Simulation summary

| Compound | Space group | Theory | Isochoric specific heat at 298 K [J/(g K)] |
|---|---|---|---|
| CuGdOSe | P4/nmm | r²SCAN | 0.286 |